First-principles data

Compound & Symmetry & Method & Overall single-axis fraction of the VBM spin texture (HSE06) [%] & Valley splitting at the valence band maximum (HSE06) [meV] \\
\hline
AlSe2H & Pma2 & HSE06 with spin-orbit coupling & 100 & 0.000 \\